r²SCAN+rVV10 gives IrSe2 (iridium diselenide) (space group #166) a mean Fermi velocity ⟨vF⟩ of 3.113 10⁵ m/s.

DFT-LDA gives Au2NiSn (space group #123) (remark: doubtful) a mean Fermi velocity ⟨vF⟩ of 6.037 10⁵ m/s.